K2CoF2Br2 (C2/m) by HSE06 → wavenumber of the lowest-lying optical phonon at the Brillouin zone centre (negative if imaginary) 64.50 cm^-1